DFT results

r2SCAN gives orthorhombic ordered TiGe₁.₅Si₀.₅ (C222₁) a compliance coefficient S11 (0 K) of 4.42 1/TPa, a compliance coefficient S22 (0 K) of 3.98 1/TPa, a compliance coefficient S33 (0 K) of 3.32 1/TPa, a compliance coefficient S12 (0 K) of -0.21 1/TPa, a compliance coefficient S13 (0 K) of -1.16 1/TPa and a compliance coefficient S23 (0 K) of -0.40 1/TPa.

r2SCAN gives melilite-type MgBa₂Ge₂O₇ a sum of the 0 K compliance matrix elements S11 and S12 of 7.25 1/TPa, a compliance coefficient S13 (0 K) of -3.24 1/TPa and a compliance coefficient S33 (0 K) of 11.1 1/TPa.